Simulation summary

Within r2SCAN+rVV10, RhSbSe<sub>4</sub> (C2/m) (at 600 K) is found to have a frequency below which phonons contribute 50% of κ<sub>L</sub> of 55 1/cm and a frequency below which phonons contribute 90% of κ<sub>L</sub> of 113 1/cm.

Within DFT (r2SCAN), ThRu<sub>3</sub>Si<sub>2</sub> (P6<sub>3</sub>/mcm) is found to have a signed spin polarisation of the current (majority +, minority −) of 0.00 %, a lowest intraband plasma frequency over all polarization directions of 2.33 eV, a plasma frequency maximized over polarization directions of 6.77 eV, an electron mean free path–resistivity product λρ_0 of 12.9 10⁻¹⁶ Ω m², a best-axis ρλ product of 6.1 10⁻¹⁶ Ω m² and a ρ<sub>0λ</sub> along the worst transport axis of 29.7 10⁻¹⁶ Ω m².

Within r2SCAN+rVV10 with HSE06 band edges, the Cl vacancy in beta-ThCl<sub>4</sub> (remark: further charges may be stable) is found to have a full width at half maximum of the emission band at room temperature for hole capture at charge 0 of 0.52 eV.

Si on the Al site (9-fold site) in RuAl<sub>3</sub> (P4<sub>2</sub>/mnm) (1 in 24) was studied in DFT (r2SCAN), where its cell length a equals 6.488 angstrom, its lattice constant c equals 6.510 angstrom, its average distance from the dopant site to its 9 nearest neighbors equals 2.768 angstrom and its relative variation of the volume per atom equals -0.709 %.

Within a learned potential, Si<sub>0.79</sub>Al<sub>0.12</sub>Ti<sub>0.09</sub>O<sub>1.03</sub>N<sub>0.61</sub> glass is found to have a ρ<sub>mass</sub> of 2.701 g/cm³, an atomic density (N) of 78.386 atoms/nm³ and an average cation CN of 4.076.

Within r2SCAN+rVV10, SnIrS<sub>3</sub> (P2<sub>1</sub>/m) is found to have a (ρλ)_max (worst transport axis) of 86.4 ×10⁻¹⁶ Ω m².

Cd<sub>2</sub>SnS<sub>2</sub>Te (I4/mmm) (on the lattice of Pb2SnS2Te) was studied in DFT (r2SCAN), where its mean nearest-neighbour distance equals 2.782 angstrom and its avg. NN distance at the Cd site (6 neighbors) equals 3.039 angstrom.

Within DFT (r2SCAN), Ba<sub>2</sub>Mg<sub>4</sub>GaSi<sub>3</sub> (P-4m2) is found to have an electric field gradient V<sub>zz</sub> at Ba of 4.24 ×10²¹ V/m², a quadrupole asymmetry parameter for barium of 0.43, a Ba quadrupolar coupling constant C<sub>Q</sub> (absolute value) of 24.2 MHz, a position of the highest-frequency peak in the barium NQR spectrum of 12.5 MHz, an electric field gradient V<sub>zz</sub> at Ga of -13.0 ×10²¹ V/m² and a quadrupole asymmetry parameter for gallium of 0.00.

Within r2SCAN with HSE06 band edges, Se on S's site in Bi3In4S10 (P-1) (site 2i at 0.37 0.52 0.9) is found to have a full width at half maximum of the emission band at room temperature for hole capture at charge +1 of 0.35 eV.

Within r2SCAN+rVV10, CaHfSb<sub>2</sub> (R3m) is found to have a reflectivity at 450 nm of 38 %, a reflectivity at 550 nm of 35 %, a reflectivity at 633 nm of 35 % and a reflectivity at 650 nm of 37 %.

Ta<sub>6</sub>S (P-1) was studied in DFT (r2SCAN), where its C11 equals 287 GPa, its C12 equals 166 GPa, its C13 equals 137 GPa, its C22 equals 335 GPa, its C23 equals 153 GPa and its C33 equals 343 GPa.

D022 VPd<sub>3</sub> (I4/mmm) was studied in DFT (r2SCAN) (remark: not the ground state), where its magnetic moment per atom equals 0.3 μB/atom.

Within DFT (r2SCAN), CaMg3In4 (P4/mmm) is found to have an average Bader volume per Ca atom of 14.7 Å^3, an average Bader volume per Mg atom of 8.5 Å^3 and an average Bader volume per In atom of 37.8 Å^3.

Li on the Mg site in MgMoO<sub>4</sub>·H<sub>2</sub>O (P-1) (in the growth that favours it most) was studied in r2SCAN with HSE06 band edges, where its defect formation energy at mid-gap equals 0.86 eV.

Within DFT (r2SCAN), Y6NiGa2 (P-62m) is found to have a C11 of 89.6 GPa, a C12 of 44.8 GPa, a C13 of 40.6 GPa, a C33 of 92.9 GPa and a C44 of 38.5 GPa.

Within r2SCAN+U, MgNiSiO<sub>4</sub> (Pnma) (at 600 K) is found to have an a-axis lattice thermal conductivity of a single 100 nm grain of 2.6 W m-1 K-1, a lattice thermal conductivity κ<sub>L</sub> of an individual 100 nm crystallite along the b axis of 5.0 W m-1 K-1 and a grain-interior phonon thermal conductivity parallel to c at 100 nm grain size of 5.3 W m-1 K-1.